Simulation summary

- B₂CoCr₂ (Cmmm): r2SCAN plasma frequency 3.62 eV, rms Fermi velocity 3.22 ×10⁵ m/s, resistivity times mean free path 13.5 ×10⁻¹⁶ Ω m², lowest plasma frequency 2.90 eV, highest plasma frequency 4.19 eV, resistivity times mean free path along best axis 10.3 ×10⁻¹⁶ Ω m²